Compound; Symmetry; Theory; Remark; Cell volume per atom [Å³ per atom]
rhombohedral Ag2TeBr6; R-3, no. 148; HSE06+D3; -; 30.4
VGe3S8; Immm; r²SCAN; "not the ground state; doubtful"; 19.3
orthorhombic Cr2GeSe4; Pnma, no. 62; r²SCAN; -; 22.0
tetragonal silver gallium scandium sulfide Ag2GaScS4; I-4, no. 82; PET-OMAD-S (machine-learned potential); -; 22.1